Within DFT-HSE06, HgCdSe2 (I-42d, tetragonal) is found to have a calculated band gap of 0.65 eV.